Simulation summary

compound  space group  case  method  remark  result
NiS(10-11) [R3m] deposited on La2Pd2O5(110) [P42/m]  -  -  r2SCAN+rVV10  this method failed a lab check: work of separation  ideal work of separation 1.35 J/m²
NbV5Cr6  Immm  -  r2SCAN meta-GGA  -  formation energy per atom 0.07 eV atom⁻¹
orthorhombic LaAgIn  Imm2  -  r2SCAN meta-GGA  -  partial DOS of La 5d states at EF per eV and La atom 0.88; partial DOS of La 4f states at EF per eV and La atom 0.064; partial DOS of Ag 4d states at EF per eV and Ag atom 0.036; partial DOS of In 5s states at EF per eV and In atom 0.013; partial DOS of In 5p states at EF per eV and In atom 0.23
orthorhombic Sc2AuS  Cmcm  -  r2SCAN meta-GGA  -  elastic stiffness constant C44 57.0 GPa; elastic stiffness constant C55 78.0 GPa; elastic stiffness constant C66 32.1 GPa
monoclinic CaIrF6  C2/m  -  HSE06 hybrid DFT  -  calculated band gap 2.19 eV
triclinic Sr4PdTi3O12  P-1  conduction-band electrons  r2SCAN + spin-orbit coupling  The undoped crystal's own electrons and holes change the coefficient by 10 μV/K or more up to 10¹⁸ per cm³ at 900 K, and the second set's often at heavier doping and lower temperature too. Those values hang on the gap, and on giving electrons and holes the same relaxation time. r2SCAN usually makes a gap too narrow  S at carrier concentration 1e+18 cm⁻³ and T = 300 K -474 μV K⁻¹; S at carrier concentration 1e+19 cm⁻³ and T = 300 K -276 μV K⁻¹; S at carrier concentration 1e+20 cm⁻³ and T = 300 K -88 μV K⁻¹; S at carrier concentration 1e+21 cm⁻³ and T = 300 K -38 μV K⁻¹
BaCoGa6  P4/mmm  Ru substituting for Co, 1 in 4  HSE06 hybrid DFT  -  DOS near EF (about ±0.4 eV) 0.349 states/eV per atom
rhombohedral CdRhF6  R-3  -  mBEEF  -  maximum local spin moment 0.747 Bohr magnetons
orthorhombic ZrFeAl  Imma  -  r2SCAN meta-GGA  -  CIELAB lightness L* 78; a* 0.00; CIE 1976 b* coordinate 4; CIE 1976 a,b chroma 4
Hf3Mn2Ru  Cmmm  -  r2SCAN meta-GGA  metallic, and in good metals electrons carry most of the heat  B/G ratio 1.76; speed of longitudinal sound waves 4.55 km/s; transverse sound velocity 2.58 km/s; average sound velocity 2.87 km/s; Debye characteristic temperature 336 K; minimum lattice thermal conductivity κ_min 0.83 W/m-K
ZnPtF6  R-3  at 600 K  r2SCAN meta-GGA  -  phonon frequency below which 50% of the heat is carried 58 cm-1; phonon frequency below which 90% of the heat is carried 141 cm-1
orthorhombic BiVO4  -  (010) surface  band alignment in G0W0 (on r2SCAN's bands)  -  surface G0W0 ionization potential 8.35 eV; E_vac − E_CBM (G0W0, most stable face) 4.41 eV